Computed values

Task: estimate the HISS+SOC result for TaPt2Ni in I4/mmm, #139.
Answer: volume 14.2 Å³/atom

Q: What does HSE06 + SOC give for positive charge carriers (holes) in AgBiP2S6 in P-1, #2?
A: The Seebeck coefficient at 900 K (doping 1e+18 per cm³) is 711 μV/K, the Seebeck coefficient at 900 K (doping 1e+19 per cm³) is 514 μV/K, the Seebeck coefficient at 900 K (doping 1e+20 per cm³) is 315 μV/K and the Seebeck coefficient at 900 K (doping 1e+21 per cm³) is 121 μV/K.